According to DFT-r2SCAN, Co2AuZn3 (space group Cmmm) has a quadrupole asymmetry parameter for cobalt of 0.96 and a size of the Co NMR quadrupolar coupling CQ of 18.8 MHz.
According to DFT-r2SCAN, Pd12AuB4 (space group Im-3) has a quadrupole asymmetry parameter for boron of 0.00, a size of the B NMR quadrupolar coupling CQ of 0.198 MHz and a position of the highest-frequency peak in the boron NQR spectrum of 0.099 MHz.
According to r²SCAN+rVV10, HgCdBr4 (space group P-4m2) has a quadrupole asymmetry parameter for cadmium of 0.00.
At the DFT-r2SCAN level, Cr2GeS4 (space group Fd-3m) shows a quadrupole asymmetry parameter for sulfur of 0.00, a size of the S NMR quadrupolar coupling CQ of 11.5 MHz and a position of the highest-frequency peak in the sulfur NQR spectrum of 5.75 MHz.
At the DFT-r2SCAN level, La4YIn (space group P21/m) shows a quadrupole asymmetry parameter for yttrium of 0.95.